DFT results

crystal & space group & case & theory & remark & result & lab value \\
\hline
Zr48C & P-31m & no spin & r2SCAN meta-GGA & - & volumetric mass density 6.42 g/cm3; cohesive energy (E_coh) 5.76 eV per atom; D(E_F) 0.706 per eV per atom & - \\
glassy HfZrOx (Hf:Zr = 61:39) & - & - & r2SCAN+rVV10 & a learned potential made the glass & gravimetric density 7.890 g/cm3; tensile modulus 145.184 GPa; mean cationic coordination number ⟨CN⟩ 6.415; average nearest-neighbor bond length 2.113 angstrom; formation energy per atom -3.696 eV per atom & - \\
Nb2Cr2C3 & Cmcm & - & r2SCAN meta-GGA & - & volumetric mass density 7.14 g/cm3; E_hull (compound itself excluded from the hull) 183 meV/atom; cohesive energy (E_coh) 6.28 eV per atom; D(E_F) 0.38 per eV per atom & - \\
trigonal Ca₂F₁₂Li₂NdY & P3 & - & r2SCAN0 & - & volumetric mass density 4.44 g/cm3; E_hull (compound itself excluded from the hull) 34 meV/atom & - \\
Cu4HfSe4 & I-42m & - & r2SCAN meta-GGA & - & volumetric mass density 6.68 g/cm3; E_hull (compound itself excluded from the hull) 48 meV/atom; cohesive energy (E_coh) 4.14 eV per atom & - \\
rhombohedral Br₆Cs₂GeSn & R3 & - & r2SCAN+rVV10 & - & volumetric mass density 4.30 g/cm3; E_hull (compound itself excluded from the hull) 19 meV/atom; cohesive energy (E_coh) 3.09 eV per atom & - \\
monoclinic Mo₃NbTaTi & P2₁/m & - & r2SCAN meta-GGA & - & volumetric mass density 10.22 g/cm3; mean nearest-neighbor separation 2.728 angstrom; length of lattice vector a 6.473 angstrom; unit-cell edge length b 3.200 angstrom; cell length c 10.04 angstrom; interaxial angle β in the conventional cell 107.7 ° & - \\
Th2S3-type Ti2O3 & Pnma & - & r2SCAN+U & - & volumetric mass density 5.17 g/cm3; E_hull (compound itself excluded from the hull) 63 meV/atom & Ti2O3 (trigonal, R-3c): density 4.6 g/cm³ \\
tetragonal CaNa₄Pd₁₅ & P4/mmm & - & r2SCAN meta-GGA & - & volumetric mass density 9.02 g/cm3; E_hull (compound itself excluded from the hull) 116 meV/atom; cohesive energy (E_coh) 3.51 eV per atom; D(E_F) 0.92 per eV per atom & - \\
monoclinic Cd₂GaLiO₄ & Pc & - & r2SCAN meta-GGA & - & volumetric mass density 5.72 g/cm3; E_hull (compound itself excluded from the hull) 44 meV/atom; cohesive energy (E_coh) 3.91 eV per atom & - \\
tetragonal Fe₄HfSb₄Ti₃ & I4̄2m & - & r2SCAN meta-GGA & - & volumetric mass density 7.81 g/cm3; E_hull (compound itself excluded from the hull) 40 meV/atom; cohesive energy (E_coh) 4.45 eV per atom; D(E_F) 0.39 per eV per atom & - \\
glassy Si₀.₅₆B₀.₂₄Sr₀.₂O₁.₆₈ & - & - & r2SCAN+rVV10 & a learned potential made the glass & gravimetric density 2.742 g/cm3; tensile modulus 55.072 GPa; mean cationic coordination number ⟨CN⟩ 4.351; average nearest-neighbor bond length 1.887 angstrom; formation energy per atom -2.961 eV per atom & - \\
tetragonal Fe₆SiZn & P4/mmm & - & GGA-PBEsol & - & volumetric mass density 8.097 g/cm3; mean nearest-neighbor separation 2.410 angstrom; length of lattice vector a 3.977 angstrom; cell length c 5.557 angstrom; average Zn-site bond length (14 nearest neighbors) 2.605 angstrom & - \\
LaAgIn6 & P4/mmm & - & r2SCAN meta-GGA & - & volumetric mass density 7.37 g/cm3 & - \\
trigonal Ga₂N₂Ti₃ & P3̄m1 & - & r2SCAN meta-GGA & - & volumetric mass density 5.78 g/cm3; E_hull (compound itself excluded from the hull) 34 meV/atom; cohesive energy (E_coh) 5.49 eV per atom; D(E_F) 0.38 per eV per atom & - \\
orthorhombic Al₂MgZn & Cmcm & - & r2SCAN meta-GGA & - & volumetric mass density 3.42 g/cm3; E_hull (compound itself excluded from the hull) 41 meV/atom; cohesive energy (E_coh) 2.62 eV per atom; D(E_F) 0.32 per eV per atom & - \\
tetragonal HfMn₄Ni₁₅ & P4/mmm & - & r2SCAN meta-GGA & - & volumetric mass density 9.25 g/cm3; E_hull (compound itself excluded from the hull) 19 meV/atom; cohesive energy (E_coh) 4.70 eV per atom; D(E_F) 0.41 per eV per atom & - \\
amorphous In90Zn10 oxide & - & - & r2SCAN+rVV10 & a learned potential made the glass & gravimetric density 6.667 g/cm3; tensile modulus 93.344 GPa; mean cationic coordination number ⟨CN⟩ 5.450; average nearest-neighbor bond length 2.144 angstrom; formation energy per atom -1.744 eV per atom & - \\
MnUO4 & Imma & - & r2SCAN+U & - & volumetric mass density 7.59 g/cm3; E_hull (compound itself excluded from the hull) -19 meV/atom & density 7.57 g/cm³ (X-ray density) \\
hexagonal Be₂Zr & P6/mmm & - & r2SCAN meta-GGA & - & volumetric mass density 4.43 g/cm3; E_hull (compound itself excluded from the hull) 23 meV/atom; cohesive energy (E_coh) 4.62 eV per atom; D(E_F) 0.56 per eV per atom & density 4.429 g/cm³ (X-ray density) \\
glassy aluminum barium magnesium silicon oxynitride (Ba/(Al+Ba+Mg+Si) = 0.2, Mg/(Al+Ba+Mg+Si) = 0.19, Si/(Al+Ba+Mg+Si) = 0.15, N/(N+O) = 0.16) & - & - & r2SCAN+rVV10 & a learned potential made the glass & specific mass 3.69 g/cm3 & - \\
MnCo2Pd8 & C2/m & - & GGA-PBEsol & - & volumetric mass density 11.16 g/cm3; mean nearest-neighbor separation 2.625 angstrom; length of lattice vector a 13.70 angstrom; unit-cell edge length b 3.830 angstrom; cell length c 6.026 angstrom; interaxial angle β in the conventional cell 105.5 ° & - \\
tetragonal Ag₂CuS₄Sb & I4̄2m & - & r2SCAN meta-GGA & - & volumetric mass density 4.91 g/cm3; E_hull (compound itself excluded from the hull) 33 meV/atom; cohesive energy (E_coh) 3.20 eV per atom; D(E_F) 0.00 per eV per atom & - \\
orthorhombic Be₄MgO₅ & Cmc2₁ & - & r2SCAN+U & - & volumetric mass density 3.12 g/cm3 & - \\